First-principles data

When the cadmium zinc telluride CdZn$_2$Te$_3$ [Imm2] is calculated with vdW-DF2, the average electron effective mass is 0.05 m0.